DFT results

Within optB88-vdW, Cd2SiO4 (Fddd) is found to have an elastic constant C33 of 264 GPa, an elastic constant C44 of 21.3 GPa and an elastic constant C66 of 39.2 GPa.
As measured, unstrained BeO (hexagonal, P63mc) has a refractive index of 1.72 (at 589 nm). As measured, unstrained BeO (wurtzite, P63mc) has an exciton binding energy of 175 meV. Within HSE06+BSE, BeO (P42/mnm) (ε = +1% along [001], all other strain components zero) is found to have a binding energy of the first direct exciton of 0.733 eV and an index of refraction at 589 nm (excitons included) of 1.756.
Within r²SCAN+U, Tl2UF7 (C2/c) is found to have a per-atom electron population of the occupied Tl(6s) states of 1.9, an occupied Tl 6s band centre relative to the VBM of -2.11 eV, a per-atom electron population of the occupied Tl(6p) states of 0.4, an occupied Tl 6p band centre relative to the VBM of -3.58 eV, a per-atom electron population of the occupied U(6d) states of 1.3 and an occupied U 6d band centre relative to the VBM of -4.69 eV.
The neutral Ir self-interstitial in La2Ir3AgGa4 (P-4m2) (30-atom cell, chemical potentials of the pure elements) was studied in SevenNet-l3i5 (machine-learned potential), where its E_form equals 0.8 eV.
Within r²SCAN, YNiGaAl3 (Cmcm) is found to have a formation energy per atom of -0.6 eV/atom.
Within r²SCAN+rVV10, Ba2Ca2SbAsO (I4mm) (at 300 K) is found to have a cubic force at classical thermal amplitudes (% of harmonic) of 16, a % of heat-carrying phonon scattering from 4ph processes of 9 and a wave-like tunneling share of κ_L in percent of 3.
Within r²SCAN, TaNbVMo (Imm2) is found to have a magnetization of 0.098 T and a spin polarisation at the Fermi level of -13 %.
Within r²SCAN+rVV10 shifted to the HSE06 gap, C14H18F6N2O2 (P-1) is found to have a RI (long-wavelength limit) of 1.58, a high-frequency dielectric constant ε_∞ of 2.51, an index of refraction at 589 nm of 1.60, a static electronic birefringence of 0.140, a birefringence at a wavelength of 589 nm of 0.155 and a constringence of 54.
Li2TcF6 (P42/mnm) was studied in HSE06, where its calculated bandgap energy equals 4.4 eV.
Within optB88-vdW, a neutral missing Nb atom in Zr3Nb2Ge3 (P63/mcm) (32-atom host supercell) is found to have a DOS within ~0.4 eV of E_F of 0.572 states/eV per atom.
Within r²SCAN+rVV10, Cs3TlIn2Br6 (C2/m) is found to have a formation energy per atom of -1.4 eV/atom.
Within r²SCAN, Si0.7Al0.3O0.74N0.74 glass (remark: a learned potential made the glass) is found to have a static k value of 7.30.
Within r²SCAN+rVV10, Ba2SrInO (P4/mmm) is found to have a mean Ba Bader volume of 29.8 Å³, a mean Sr Bader volume of 22.2 Å³, a mean In Bader volume of 57.0 Å³ and a mean O Bader volume of 16.9 Å³.
Within r²SCAN, HfPt6Cu5 (Cmmm) is found to have an ε_1 at 633 nm of -4.0 and an imaginary part of the relative permittivity at 633 nm of 19.
TiNbAlC (P-3m1) was studied in optB88-vdW, where its DOS within ~0.2 eV of E_F equals 0.320 states/eV per atom.
Within r²SCAN, SrSn4 (Cmcm) is found to have an electronic density of states at the Fermi level N(E_F) of 0.46 per eV per atom.
BaNb4O5F (P4/mmm) was studied in r²SCAN, where its shear modulus equals 106 GPa, its Young's modulus of elasticity equals 266 GPa, its Poisson's ratio ν equals 0.25, its theoretical density equals 6.89 g/cm^3, its K equals 176 GPa and its universal anisotropic index equals 0.45.
Within r²SCAN+rVV10, Ba3ScTe5 (10-10) (P63/mcm) (top layer Ba, then Te) is found to have a vertical relaxation of surface barium (negative towards the centre of the slab) of -0.22 Å.
Within AMSET without the carriers' screening of phonons (r²SCAN's bands fitted to HSE06's, with spin-orbit coupling), Te7Se2 (P2/c) (temperature: 300, bands: hse06, carriers: holes, doping: 19) is found to have an AMSET thermopower at room temperature for 10¹⁹ cm⁻³ hole doping of 388 uV/K.
Within r²SCAN+rVV10 shifted to the HSE06 gap, C26H14Cl2N2O4 (P-1) is found to have a calculated E_onset − E_g of 0.08 eV, a direct absorption onset at α = 10 μm⁻¹ of 2.69 eV, a 589 nm absorption coefficient due to k-conserving transitions of 1.2 per μm and a η_max of an ideal 0.5 μm thick solar cell (direct transitions only) of 18.6 %.
A neutral N interstitial in Pd6CuGa (P4/mmm) (32-atom host supercell) was studied in SOGGA (remark: doubtful: the cells may differ in a second way, such as a distortion that only some of them made, so their differences needn't come from the stated change), where its DOS within ~0.4 eV of E_F equals 0.882 states/eV per atom.
UHSe (P-6m2) was studied in HSE06, where its calculated bandgap energy equals 0.0 eV.
ordered MoAs0.25P0.75 (Pm) was studied in optPBE-vdW, where its mean atomic volume equals 15 Å³ per atom.
In experiments on BaCuSF (P4/nmm), the band gap is 3.2 eV (P4/nmm, 298 K, bulk, undoped). BaCuSF (P4/nmm) was studied in r²SCAN, where its calculated bandgap energy equals 1.9 eV.